Computed values

| Formula | Space group | Theory | Result |
|---|---|---|---|
| NaLiPaS3 | P21/m | HSE06 | calculated E_g (direct) 2.09 eV |
| ordered Hf0.5Ti0.5S2 | #10 | HSE06 | calculated energy band gap 1.13 eV |